Computed values

cubic BeSe(110) covered by cubic BP(110) / r2SCAN+rVV10 with HSE06 band edges / valence band offset Ev(film) − Ev(substrate): 0.94 eV / conduction band offset Ec(film) − Ec(substrate): -0.44 eV
Tl₂MgCrF₆ [#139] / r2SCAN+U shifted to the HSE06 gap / real part of the refractive index at 589 nm with the electric field perpendicular to c: 1.78 / n (E ∥ c, λ = 589 nm): 1.80
Ba5S4I [C2/m] / r2SCAN+rVV10 / atomic volume: 34 Å^3/atom
Zr₃S₂Se₂Te₂ [#164], ordered, space group P-3m1, 17% unlike pairs / TM / density of states within about 0.4 eV of the Fermi energy: 0.281 states/eV per atom
YIrPdIn [F-43m] / r²SCAN / unscreened intraband plasma energy: 5.35 eV / position of the lowest plasmon resonance: 12.44 eV / localised surface plasmon Q factor (−ε1/ε2) for 633 nm light: 0.42 / αs (opaque sample): 38 % / light transmittance τv of a 10 nm layer: 40 % / mean imaginary dielectric constant ε₂ due to interband transitions at wavelengths of 800 to 2500 nm: 35
CaMnSnBr₆ [#163] / r2SCAN+U+rVV10 / first-neighbor distance r(Mn–Br): 2.70 Å / first-neighbor distance r(Ca–Br): 2.87 Å / first-neighbor distance r(Sn–Br): 2.98 Å
defect stannite ZnGa₂S₄ / r²SCAN / shear modulus: 32.1 GPa / modulus of elasticity: 80.1 GPa / Poisson's ratio: 0.25 / mass density: 3.80 g/cm^3 / bulk modulus (K): 52.9 GPa / universal anisotropy index (5G_V/GR + KV/KR − 6): 1.2 [experiment: ZnGa2S4 (phase not stated): density = 3.8 g/cm³ (structure assignment uncertain)]
CsCuIrBr₆ [#5] / r2SCAN+rVV10 / net spin moment: 0.1 μB per atom
MgZnSe2 [R3m] / PBEsol+U / direction-averaged hole mass mh (harmonic mean): 0.365 m_e
Mg2CaBN3 [P63/mmc] / SevenNet-0 (machine-learned potential) / VRH shear modulus G: 28.52 GPa / isotropic Young's modulus in the Voigt–Reuss–Hill (VRH) scheme: 76.65 GPa / elastic stiffness c11: 102.3 GPa / elastic stiffness c12: 70.50 GPa / elastic stiffness c13: 41.81 GPa / elastic stiffness c33: 253.2 GPa
LaPt3Zn2 [P6/mmm] / r²SCAN / width of the energy range where the principal components of Re ε differ in sign: 0.00 eV / mean imaginary dielectric constant ε₂ due to interband transitions at wavelengths of 800 to 2500 nm: 38
YbRhIn [#62] / r²SCAN / interband part of Im ε(ω) at a photon energy of 3 eV: 13 / interband part of Im ε(ω) at a photon energy of 5 eV: 5.2